GeIrSe [P21] (at 300 K) was studied in r²SCAN, where its third-order force as a percentage of the second-order force for classical thermal displacements equals 13, its percentage contribution of four-phonon processes to the scattering of heat-carrying phonons equals 2 and its 100 × κC/(κP + κC) equals 0.00.
Within r²SCAN, Sb2S5 (antimonic sulfide) [C2/c, monoclinic] is found to have a computed band gap of 0.3 eV.